Simulation summary

Rb2AgCrCl6 (No. 225) by r2SCAN+U+rVV10 → nearest neighbours (Cr–Cl) 2.36 Å, nearest neighbours (Ag–Cl) 2.65 Å, nearest neighbours (Rb–Cl) 3.55 Å
Sc2IrGa8 (No. 123) by r2SCAN+rVV10 → shear modulus 44 GPa, Young's modulus 115 GPa
Ca2FeWO6 (No. 2) by r2SCAN+U → electron mass (along a) 0.85 m_e, electron mass (at 3° from c) 17 m_e, electron mass (at 2° from the normal to the ac plane) 29 m_e
a-Hf0.9Zr0.1O2/GaN interface by r2SCAN with hybrid band edges (remark: a learned potential made the glass) → hole barrier 1.069 eV
SrMgGa (No. 12) by r²SCAN → mean Bader basin volume (Sr) 22.6 Å³, mean Bader basin volume (Mg) 18.1 Å³, mean Bader basin volume (Ga) 43.1 Å³
a-Al2O3-B2O3-CaO-SiO2 (molar ratio 28.1:15.8:28.8:27.3) by r2SCAN+rVV10 (remark: a learned potential made the glass) → density 2.709 g/cm³, Young's modulus 83.468 GPa, mean coordination of the cations 4.435, mean bond length 1.877 Å, formation energy -3.077 eV/atom
InAl2NP2 (No. 119), +2.25% shear deformation between [100] and [001] by r²SCAN → lowest optical phonon at the zone centre (negative if imaginary) 87.69 cm⁻¹, mean lattice thermal conductivity at 300 K 16.39 W/(m K), lattice thermal conductivity across the c axis at 300 K 20.30 W/(m K), mean lattice thermal conductivity at 300 K with a single isotope of each element 16.42 W/(m K)
ordered BeSiAs1.5P0.5 (No. 5), Be on the Si site (Be_Si), in the growth regime where the defect forms most readily by r2SCAN with HSE06 band edges (remark: further charges may be stable) → formation energy with Fermi level in mid gap 0.58 eV
CdLaLuSiO6 (No. 146) by r2SCAN+D4 → static permittivity 18.2
2H-MoS2 (No. 194), substitutional N impurity at the S site paired with a substitutional O impurity at the S site (N_S–O_S) by HSE06 (remark: shallow levels aren't counted) → lowest stable charge -1 e
LaGeS3 (No. 14) by r²SCAN → electron mass (at 11° from the normal to the bc plane) 0.73 m_e, electron mass (along b) 1.6 m_e, electron mass (at 11° from c) 8.2 m_e
SrZrGe2O7 (No. 5), evaluated at temperature T = 600 K by r²SCAN → median free path (heat carriers) 2.1 nm, median speed (heat carriers) 2.6 km/s, median lifetime (heat carriers) 0.86 ps
Mn2Zn5 (C2/c), (110) surface, 8.6 Å film by HISS (remark: not the ground state) → calculated band gap 0.00 eV
LiAg2SbS4 (No. 31) by r2SCAN+rVV10 → energy of formation -0.43 eV/atom
Ag2In2SiS6 (No. 9) by r²SCAN → elastic constant (C46) -3.5 GPa
Mg2AuBi (No. 123) by r²SCAN → permittivity at 633 nm (ε1) -21, permittivity at 633 nm (ε2) 11
MgCd2Te3 (Cc) by r2SCAN+rVV10 → electrons per atom (filled shells, Cd 4d) 10, band centre from the valence band top (filled shells, Cd 4d) -8.09 eV, electrons per atom (filled shells, Te 5s) 1.9, band centre from the valence band top (filled shells, Te 5s) -10.52 eV, electrons per atom (filled shells, Te 5p) 5.2, band centre from the valence band top (filled shells, Te 5p) -1.77 eV
CaS3 (No. 41), under biaxial strain of -0.75% in the (001) plane by r²SCAN (remark: doubtful) → mean electronic relative permittivity 5.546, long-wavelength refractive index (mean over directions) 2.355
ordered NaBa0.5Ca0.5Br3 (No. 146) by r2SCAN+rVV10 → quadrupole coupling size (Ca) 0.136 MHz, highest NQR line (Ca) 0.029 MHz
Ti3Fe2Co (No. 164) by r²SCAN → mean Bader basin volume (Ti) 9.8 Å³, mean Bader basin volume (Fe) 16.5 Å³, mean Bader basin volume (Co) 16.4 Å³
Ba2CaGa2P4 (No. 12) by r2SCAN+rVV10 → electron density of states mass 0.54 m_e, effective density of conduction states at 300 K 1e+19 per cm³, distance to the next conduction band 0.82 eV, hole mass 0.72 m_e, hole density of states mass 2.5 m_e, effective density of valence states at 300 K 1e+20 per cm³
KNbS4 (No. 15) by r2SCAN+rVV10 → mean Bader basin volume (K) 21.0 Å³, mean Bader basin volume (Nb) 12.6 Å³, mean Bader basin volume (S) 30.6 Å³
TlNdP4O12 (No. 14) by r²SCAN → volume 14.0 Å³/atom
V3O4F2 (Pmn21) by r2SCAN+U shifted to the HSE06 gap → refractive index at long wavelengths 2.74, electronic permittivity 7.53, refractive index at 589 nm 2.83, birefringence at long wavelengths 0.298, birefringence at 589 nm 0.845, onset of direct absorption at 1 per μm 1.69 eV